Calculated properties

Crystal  Space group  System  Method  Remark  Result
CsBrF2  R-3m  -  r2SCAN  -  Cs 5p orbital occupancy per atom 6.0; band center ε_5p − E_VBM of occupied Cs states -5.81 eV; Br 4p orbital occupancy per atom 4.6; band center ε_4p − E_VBM of occupied Br states -1.35 eV; F 2p orbital occupancy per atom 5.5; band center ε_2p − E_VBM of occupied F states -2.77 eV
PrNi2Ge2  I4/mmm  -  r2SCAN  -  Pr 5d orbital occupancy per atom 2.3; mean energy of the filled praseodymium 5d states measured from the Fermi level -2.59 eV; Ni 3d orbital occupancy per atom 8.9; mean energy of the filled nickel 3d states measured from the Fermi level -1.94 eV; Ge 4s orbital occupancy per atom 1.4; mean energy of the filled germanium 4s states measured from the Fermi level -9.10 eV
Ac4IrCSeI  Pm  -  r2SCAN  -  theoretical VBM–CBM gap 0.00 eV
gallium antimonate (GaSbO4)  P2_1/c  T/K = 600  r2SCAN  -  phononic part of the thermal conductivity for heat flow along the crystallographic a axis 8.6 W/m·K; phonon thermal conductivity along b 7.6 W/m·K; c-axis phonon thermal conductivity kph 9.6 W/m·K
YScHf2As4  P2/m  -  r2SCAN  -  reflectivity (450 nm) 39 %; reflectivity (550 nm) 35 %; reflectivity (633 nm) 33 %; reflectivity (650 nm) 32 %
Mg3MnO4  Cmmm  -  r2SCAN+U  -  formation energy -2.76 eV per atom
Ca2MgP2  Cmc2_1  -  r2SCAN  -  Ca-projected mean phonon frequency 170 1/cm; Mg-projected mean phonon frequency 260 1/cm; P-projected mean phonon frequency 232 1/cm
BiScSe  P4/nmm  -  r2SCAN+rVV10  -  size of the Sc NMR quadrupolar coupling CQ 5.59 MHz; Sc NQR frequency ν_NQR (highest line) 1.20 MHz; Vzz(Se) -2.01 ×10²¹ V/m²; Se-site field-gradient asymmetry parameter 0.00
Bi_Ge at the NiGe(001)/Ge(001) interface  -  1.03×10¹⁴ cm⁻²  HSE06  the Fermi level reaches a band edge; an idealized interface; the same calculation in r2SCAN failed its lab check  electron injection barrier at the contact 0.69 eV; p-type Schottky barrier height 0.05 eV
KLiUBr6  P-31c  -  r2SCAN+U  -  basal-plane hole effective mass 12 mₑ
orthorhombic disilicon dinitride oxide  -  Ni diffusing interstitially, q = +1, unpaired electrons: 1  r2SCAN  this method missed its lab check  migration energy barrier in the [0 0 1] direction 0.18 eV
beta-LiAl  Fd-3m  (100) surface, ending in LiAl over LiAl  r2SCAN  -  work function 3.77 eV
NaY2OsO6  P2_1/c  -  r2SCAN  -  average Bader volume per Na atom 7.0 Å^3; average Bader volume per Y atom 12.6 Å^3; average Bader volume per Os atom 10.6 Å^3; average Bader volume per O atom 13.3 Å^3
aluminum monotelluride (AlTe)  P6_3/mmc  conduction-band electrons  r2SCAN + spin-orbit coupling  The undoped crystal's own electrons and holes change the coefficient by 10 μV/K or more up to 10¹⁸ per cm³ at 900 K, and the second set's often at heavier doping and lower temperature too. Those values hang on the gap, and on giving electrons and holes the same relaxation time. r2SCAN usually makes a gap too narrow. HSE06 gives these bands a gap of 1.38 eV  thermopower at 900 K for a doping level of 1e+18 cm⁻³ -661 uV/K; thermopower at 900 K for a doping level of 1e+19 cm⁻³ -490 uV/K; thermopower at 900 K for a doping level of 1e+20 cm⁻³ -295 uV/K; thermopower at 900 K for a doping level of 1e+21 cm⁻³ -116 uV/K
TiSnBi  Fddd  -  r2SCAN  -  imaginary dielectric function ε2 (interband only) at 0.5 eV 72; imaginary dielectric function ε2 (interband only) at 0.75 eV 54; imaginary dielectric function ε2 (interband only) at 1 eV 41; imaginary dielectric function ε2 (interband only) at 1.25 eV 39; imaginary dielectric function ε2 (interband only) at 1.5 eV 33; imaginary dielectric function ε2 (interband only) at 2 eV 25
Y2IrNi  Fm-3m  Hf dopant on an Y site, on 1 of 16 sublattice sites  BEEF-vdW  -  density of states within about 0.4 eV of the Fermi energy 0.574 states/eV per atom
wurtzite gallium nitride  -  Be dopant on a Ga site paired with an As dopant on a N site  r2SCAN  As_N–Be_Ga(+4) can rearrange into a lower defect; As_N–Be_Ga(+4) has rearranged away from the named sites; As_N–Be_Ga(+4) may not be converged; As_N–Be_Ga can rearrange into a lower defect  metastable E(4+/3+) - E_VBM -0.21 eV
HgCd2STe2  Cm  -  PET-OMAD-S (machine-learned potential)  -  compression modulus 45 GPa
Cs2TlYCl6  P2_1/c  -  r2SCAN+rVV10  -  Cl 3p orbital occupancy per atom 5.6; band center ε_3p − E_VBM of occupied Cl states -1.68 eV
PtAg2  P-3m1  -  r2SCAN  -  imaginary dielectric function ε2 (interband only) at 3 eV 7.8; imaginary dielectric function ε2 (interband only) at 5 eV 4.9
Pd3Al  Pm-3m  -  PBEsol+DMFT  -  theoretical VBM–CBM gap 0.00 eV
CsK2TaPo4  I-42m  -  r2SCAN+rVV10  -  Vzz(Po) 9.20 ×10²¹ V/m²; Po-site field-gradient asymmetry parameter 0.06
La2Pd2Au3  C2/m  -  r2SCAN  -  formation energy -0.85 eV per atom
Tl4Sb4TeS7  P1  (010) surface  r2SCAN+rVV10  -  surface formation energy 0.29 J m-2